DFT results

## BaSrAg2S2Se in Cm
GGA-PBEsol results
cell volume V: 360.8 Å³
number of formula units Z: 2

## BaSr2Au3O6 in C2/m
r²SCAN results
unit-cell volume: 502.4 Å³
number of atoms in the cell: 24

## Ag12 Au3 In1 in Im-3m, cubic
PET-OMat-S (machine-learned potential) results
conventional cell volume: 579.5 Å³
number of atoms in the cell: 32

## Al2 As1 N1 in Pmma, orthorhombic
rev-vdW-DF2 results
volume of the conventional unit cell: 124.8 Å³
number of formula units Z: 2
volume per atom: 15.60 Å³